Calculated properties

CsBiBeCl6 (P3)
functional: r2SCAN+rVV10
electron DOS mass mde: 5.4 m₀
conduction-band effective DOS at 300 K: 3.1e+20 cm^-3
ΔE to next CB: 0.32 eV
effective mass (holes): 4.5 m₀
density of states effective mass of holes: 7.2 m₀
Nv at 300 K: 4.9e+20 cm^-3

CH3LiO3 (Pna21)
functional: r2SCAN+rVV10
G: 8.9 GPa
Young's modulus of elasticity: 23.9 GPa
Poisson ratio: 0.34
calculated density: 1.59 g/cm3
K: 21.5 GPa
universal anisotropic index: 2.0

PbCl2-type barium difluoride, at T = 300 K
functional: DFT-r2SCAN
lattice thermal conductivity along the a axis: 1.7 W m⁻¹ K⁻¹
κL along b: 1.6 W m⁻¹ K⁻¹
κph ∥ c: 1.5 W m⁻¹ K⁻¹
experiment: BaF2 (Fm-3m): thermal conductivity 0.109 W/(cm K) (single crystal, 305 K); BaF2 (cubic, Fm-3m): thermal conductivity 11.7 W/(m K) (286 K)

Cu3RuZn4 (P4/mmm, No. 123), Cu_{Ru}^{0} center, 32-atom supercell, elemental reference states
functional: PET-OMat-S (machine-learned potential)
E_f: -0.08 eV

Ca2K3Te6U (C2/m, No. 12)
functional: DFT-HSE06
computed minimum direct band gap: 1.62 eV

GaMnS5Sn2 (Cmc21, No. 36)
functional: r2SCAN+rVV10
electric field gradient (EFG) Vzz at manganese nuclei: 1.48 ×10²¹ V/m²
Mn quadrupolar asymmetry parameter ηQ: 0.21
absolute value of eQV_zz/h at the manganese nucleus: 11.8 MHz
highest Mn NQR frequency: 3.50 MHz
electric field gradient (EFG) Vzz at gallium nuclei: -1.03 ×10²¹ V/m²
Ga quadrupolar asymmetry parameter ηQ: 0.43

indium(III) phosphide, C_{P}–V_{In} complex
functional: DFT-HSE06
remark: C_P–v_In(0) can rearrange into a lower defect; C_P–v_In can rearrange into a lower defect; v_In can rearrange into a lower defect
pair binding energy for Fermi energy at mid-gap (> 0 is attractive): 1.12 eV

CaLaP2Pt2 (P-3m1, No. 164)
functional: DFT-r2SCAN
bulk modulus B: 108 GPa

K3La3Te8U (R-3m, No. 166)
functional: r2SCAN+rVV10
hull distance: 41 meV per atom
cohesion energy: 4.33 eV/atom
calculated density: 4.93 g/cm3
ΔHf (incl. SOC): -1.560 eV/atom

La2P3Pd6 (P-62m, No. 189)
functional: DFT-r2SCAN
colour parameter L*: 77
CIELAB a* (+ red, − green): -3
CIE 1976 b* coordinate: 3
metric chroma C*ab: 4

O5UV (Pbcm, No. 57), at T = 300 K
functional: r2SCAN+U
ω at 50% κph accumulation (100 nm grains): 82 cm⁻¹
ω at 90% κph accumulation (100 nm grains): 286 cm⁻¹

Al7P2As3Sb2 (Cm)
functional: OFR2
remark: doubtful: it includes the strain energy of another functional's geometry
ΔHf: -0.45 eV/atom

HfNBr (Pmmn)
functional: r2SCAN+rVV10
electric field gradient (EFG) Vzz at hafnium nuclei: 25.0 ×10²¹ V/m²
Hf quadrupolar asymmetry parameter ηQ: 0.53
absolute value of eQV_zz/h at the hafnium nucleus: 2038 MHz
highest Hf NQR frequency: 424 MHz
electric field gradient (EFG) Vzz at nitrogen nuclei: 0.68 ×10²¹ V/m²
N quadrupolar asymmetry parameter ηQ: 0.93

AlCOY (R-3m, No. 166)
functional: SOGGA11
electron effective mass m*: 0.41 m₀

OSeTa (P21/c, No. 14)
functional: r2SCAN+rVV10
volume: 18.1 Å³/atom

MgPRh (Pnma, No. 62)
functional: DFT-r2SCAN
spectral width of the hyperbolic regime: 0.00 eV
interband ε2 averaged over 800–2500 nm: 26

F3O3Rb3W (R3, No. 146)
functional: HSE06+BSE
Eb^exc of the direct-exciton ground state: 3.289 eV
E_opt (first bright exciton): 4.325 eV
n at 589 nm including e–h interaction: 1.675

Pd2ScSn2 (Pmmn, No. 59)
functional: DFT-r2SCAN
closest Pd–Sn contact distance: 2.77 Å
closest Sc–Pd contact distance: 2.77 Å

WTiSi2C4 (P3m1), P3m1 order with 40% unlike pairs
functional: DFT (LDA)
remark: doubtful: the average over energy may be far from the value at the Fermi level itself, and can even change the other way
mean density of states in a window of roughly ±0.4 eV centred on EF: 0.272 states/eV per atom

C30H44S4 (P-1)
functional: r2SCAN+rVV10
electron effective mass m*: 15.00 m₀

Cr2MgO8Ra (P-3m1, No. 164)
functional: DFT-r2SCAN
3d-projected electron count per Cr site in the occupied bands: 3.9
Cr 3d-band center vs. VBM (occupied states): -3.76 eV
2p-projected electron count per O site in the occupied bands: 4.8
O 2p-band center vs. VBM (occupied states): -2.21 eV

In6MoO12 (R-3, No. 148), Mo_{In} center, growth conditions most conducive to defect formation
functional: r2SCAN with HSE06 band edges
remark: further charges may be stable
defect formation energy at the valence band maximum (q = +3): -8.48 eV
defect formation energy at the valence band maximum (q = +2): -5.67 eV
defect formation energy at the valence band maximum (q = +1): -2.47 eV
defect formation energy at the valence band maximum (q = 0): 0.75 eV
defect formation energy at the valence band maximum (q = -1): 5.17 eV

Ag2CrGaO4 (P-3m1, No. 164)
functional: r2SCAN+U
G: 48.2 GPa
Young's modulus of elasticity: 132 GPa
Poisson ratio: 0.36
calculated density: 6.96 g/cm3
K: 156 GPa
universal anisotropic index: 6.5

Br9MgRb3Ti (P63, No. 173)
functional: r2SCAN with independent particles and HSE06's gap
νd: 6.8
variation of the optical absorption onset with polarisation: 0.01 eV
IPA optical dielectric constant: 3.58
maximum theoretical power conversion efficiency (PCE) of a solar absorber layer 500 nm thick: 5.3 %
linear absorption coefficient at a wavelength of 589 nm: 0.00 per μm